Al2HfS5 (space group P-3m1) by r2SCAN+rVV10 → unit cell volume (64 atoms) 1320 Å³
W2MoO9 (space group P-3m1) by PET-OMat-S (machine-learned potential) → unit cell volume 170.3 Å³, number of atoms in the cell 12, volume per atom 14.19 Å³
Ca6Se3O2 (space group C2/m) by HSE06 hybrid DFT → volume of the conventional unit cell 502.0 Å³, number of atoms in the cell 22
Rb2AuCuO2 (space group C2/m) by PBE+U+D4 → unit cell volume (Z = 2) 309.8 Å³
pyrite-type MgSe2 by DFT (PBEsol) → cell volume V (12 atoms) 265.2 Å³
NiNbO3 (space group P1) by PBE+U → unit cell volume 114.4 Å³, number of atoms in the cell 10
rutile-type zirconium oxide (space group P42/mnm) by MACE-MPA-0 (machine-learned potential) → volume of the unit cell (Z = 2) 79.98 Å³, volume per atom 13.33 Å³
V4AlZn5 (space group P1) by HISS → unit cell volume 137.9 Å³, number of atoms in the cell 10, volume per atom 13.79 Å³